DFT results

Compound, Space group, System, Method, Remark, Result
BaSi4O9, "P-6c2, #188", "C incorporated on the O sublattice, site 6k at 0.4 0.26 0.25", r2SCAN with HSE06 band edges, further charges may be stable, charge-state transition level (0/-) referenced to the VBM 3.00 eV; charge-state transition level (0/-) under the CBM 3.19 eV; charge-state transition level (-/2-) referenced to the VBM 4.67 eV; charge-state transition level (-/2-) under the CBM 1.52 eV
CaZrN2, "P4/nmm, #129", -, GGA-PBEsol, -, frequency of the lowest Γ-point optical mode (negative values denote imaginary frequencies) -62.33 1/cm; direction-averaged optical dielectric constant 7.178; n_∞ (orientational average) 2.679
Hf2ZrRu3, P4/mmm, -, r²SCAN, -, Re ε_r at 633 nm wavelength 6.7; imaginary part of the dielectric function at 633 nm 24
Sc2FePd9, P4/mmm, -, r2SCAN + spin-orbit coupling, -, MAE per unit volume -0.089 MJ/m³; MCA energy -0.10 meV per magnetic atom; net spin magnetization 0.29 T
MoRuSi, "I4mm, #107", -, GGA-PBEsol, -, frequency of the lowest Γ-point optical mode (negative values denote imaginary frequencies) 177.8 1/cm; e-ph resistivity at 300 K (I ∥ ab) 27.80 μΩ-cm; phonon-limited electrical resistivity ρ_c at 300 K 54.83 μΩ-cm; e-ph coupling constant 0.899; electronic mean free path ℓ at 300 K 4.203 nm
W3Ni3C, "Fd-3m, #227", -, r²SCAN, -, vibrational free energy F_vib at T = 50 K 44 meV atom⁻¹; vibrational free energy F_vib at T = 100 K 42 meV atom⁻¹; vibrational free energy F_vib at T = 200 K 27 meV atom⁻¹; vibrational free energy F_vib at T = 298 K 2 meV atom⁻¹; vibrational free energy F_vib at T = 600 K -113 meV atom⁻¹; vibrational free energy F_vib at T = 1000 K -323 meV atom⁻¹
P63/mmc PtSb(10-11) on C2/c Y2SiO5(10-1), -, -, r2SCAN+rVV10 with HSE06 band edges, this method failed a lab check: a barrier's change between two metals on one substrate, n-type SBH 3.12 eV; p-type SBH 3.44 eV
La3Zn2Al, "P-3m1, #164", -, r²SCAN, -, principal EFG component V_zz at the Al site -0.14 ×10²¹ V/m²; η of the EFG at Al 0.00; modulus of the aluminum nuclear quadrupole coupling e²Qq/h 0.497 MHz; highest Al NQR frequency 0.149 MHz
RbAlCrF6, "Imma, #74", -, r2SCAN+U, -, principal EFG component V_zz at the Rb site 2.13 ×10²¹ V/m²; η of the EFG at Rb 0.15; modulus of the rubidium nuclear quadrupole coupling e²Qq/h 6.89 MHz; highest Rb NQR frequency 3.46 MHz; principal EFG component V_zz at the Al site 1.50 ×10²¹ V/m²; η of the EFG at Al 0.04
CaY4Sb5, "Immm, #71", -, r2SCAN+rVV10, "metallic, and in good metals electrons carry most of the heat", B/G 1.91; longitudinal acoustic velocity 4.26 km s⁻¹; speed of sound (transverse waves) 2.37 km s⁻¹; average speed of sound 2.64 km s⁻¹; T_Debye 253 K; minimum lattice contribution to the thermal conductivity 0.52 W m⁻¹ K⁻¹
ordered K1.5Na0.5ZnGe, "Pm, #6", -, r²SCAN, -, energy separation between the two highest valence bands 0.71 eV
Sr2ScWO6, "P-1, #2", -, r2SCAN+U, -, average volume of strontium atoms by Bader partitioning 16.1 Å³; average volume of scandium atoms by Bader partitioning 8.1 Å³; average volume of tungsten atoms by Bader partitioning 9.4 Å³; average volume of oxygen atoms by Bader partitioning 13.3 Å³
TiMnRu2, "P4/mmm, #123", -, r²SCAN, -, closest Ti–Ru contact distance 2.62 Å; closest Mn–Ru contact distance 2.64 Å
NiGeF4, C2/c, -, GGA-PBEsol, -, mean Ni-site bond distance (CN = 6) 2.008 Å
KMnAcCl6, "P-31c, #163", -, r2SCAN+U+rVV10, -, E_hull 103 meV atom⁻¹; calculated density 3.19 g/cm^3; E_form (SOC) -2.241 eV atom⁻¹
CaLaTe2, "R-3m, #166", -, r2SCAN+rVV10, -, density of states at the Fermi energy 0.47 per eV per atom
MoCoZn2, "P4mm, #99", -, r²SCAN, -, average interband ε₂ between 800 and 2500 nm 29
HfCr3Pt12, "P4/mmm, #123", -, r2SCAN + spin-orbit coupling, -, MAE per unit volume 1.37 MJ/m³; MCA energy 0.69 meV per magnetic atom; anisotropy field B_a 7.7 T; magnetic hardness parameter √(K/(μ₀M_s²)) 2.95; upper bound on (BH)_max 39 kJ/m³; net spin magnetization 0.44 T
BaB4O7, "Pmn21, #31", at 600 K, r²SCAN, -, 100 × F_cubic/F_harmonic at classical thermal displacements 15; percent 4-phonon contribution to τ⁻¹ of heat-carrying phonons 6; percentage of κ_lat carried by phonon coherences 14
ZnGa3N4, "P-43m, #215", -, r²SCAN, -, ΔH_f -0.33 eV atom⁻¹
film of P42/nmc ZrO2 (001) on P-43m Cu3TaS4 (100), -, -, r2SCAN+rVV10 with HSE06 band edges, -, valence band offset (ZrO2 relative to Cu3TaS4) -3.73 eV; conduction band offset (ZrO2 relative to Cu3TaS4) -0.880 eV
LiCa2Al3, "R-3m, #166", -, r²SCAN, -, 300 K resistivity of 8-nm-wide square nanowires calculated with the r²SCAN functional 27.3 μΩ-cm
Rb2Pt3US6, Fmmm, -, r²SCAN, -, second-order elastic constant C44 12.6 GPa; second-order elastic constant C55 8.5 GPa; second-order elastic constant C66 9.3 GPa
gamma-Ca3(PO4)2, -, -, HSE, -, calculated minimum direct band gap 7.48 eV